Simulation summary

Task: estimate the hybrid DFT (HSE06) result for La-site Sc (Sc_La) in non-crystalline LaO (atomic ratio La:O = 40:60) (mean over sites) (remark: this method failed its lab check; a learned potential made the glass).
Answer: ε(+/0) − E_v 0.60 eV and donor ionization energy (+/0) 4.15 eV

Task: estimate the SevenNet-l3i5 (machine-learned potential) result for Sr2SnRuO6 [C2/m].
Answer: atomic volume 13 Å³/atom

Q: What does hybrid DFT (HSE06) give for orthorhombic SnNaCl3 [Cmc2_1] (on the lattice of NaSnBr3)?
A: The calculated minimum direct band gap is 3.672 eV.

Q: What does AM05 give for Sr2SH2 [P-3m1]?
A: The average electron effective mass is 0.60 m_e.

Task: estimate the r2SCAN+rVV10 result for MgS(100) grown on MgCN2(01-12).
Answer: work per unit area to separate the interface into two free surfaces 0.406 J m⁻², shortest interfacial contact distance 2.29 Å and dipole potential step across the interface 0.295 eV

Task: estimate the TASK result for BaLaFeSnO6 [Pc] (spins ferromagnetic).
Answer: net magnetic moment μ 0.5 μB/atom

Q: What does r2SCAN+U give for triclinic MoPb2CsF8 [P-1]?
A: The formation energy relative to the convex hull is 67 meV atom⁻¹, the crystal density is 5.97 g cm⁻³ and the formation energy with SOC is -2.623 eV atom⁻¹.

Q: What does DFT (r2SCAN) give for trirutile Ta2FeO6?
A: The largest atomic magnetic moment is 3.46 μB, the net magnetization is 0.00 T and the E(lowest non-FM order) − E(FM) is -3 meV per magnetic atom.
As measured, it has an ordered moment of 4.08 μB (for Fe).

Q: What does r2SCAN+rVV10 give for monoclinic NiP2S6 [C2] (at 600 K)?
A: The frequency at 50% cumulative lattice thermal conductivity for 100 nm grains is 62 cm^-1 and the frequency at 90% cumulative lattice thermal conductivity for 100 nm grains is 125 cm^-1.

Task: estimate the DFT (r2SCAN) result for monoclinic YLaO3 [P2_1/m].
Answer: constant-volume specific heat capacity at 298 K 0.374 J/(g K)

Q: What does r2SCAN shifted to the HSE06 gap give for hexagonal Ba3Sr4B3O9F5 [P6_3mc]?
A: The n_∞ is 1.67, the high-frequency dielectric constant ε_∞ is 2.79, the index of refraction n for 589 nm light is 1.68, the long-wavelength refractive-index anisotropy is 0.025, the 589 nm birefringence is 0.027 and the V_d is 66.

Q: What does r2SCAN+rVV10 give for I41md NbAs(001) on F-43m ErAuSn(100)?
A: The shortest interfacial contact distance is 2.84 Å.

Task: estimate the DFT (r2SCAN) result for monoclinic Au2Pd6Ti [C2/m].
Answer: N(E_F) including spin-orbit coupling 0.42 per eV per atom

Q: What does DFT (r2SCAN) give for tetragonal Co2Zr9P4 [P4/mbm]?
A: The shortest Co–P distance is 2.36 Å, the shortest Zr–Co distance is 2.61 Å and the shortest Zr–P distance is 2.73 Å.

Q: What does hybrid DFT (HSE06) give for CaAs3 [C2/m]?
A: The lowest optical phonon frequency at Γ (imaginary shown as negative) is 36.10 cm^-1.

Task: estimate the r2SCAN with spin–orbit coupling result for tetragonal ZnRuCo2C [P4/mmm].
Answer: m_orb(C) for M ∥ c -0.002 μB, Co orbital magnetic moment (spin quantization axis along a) 0.057 μB and C orbital magnetic moment (spin quantization axis along a) 0.000 μB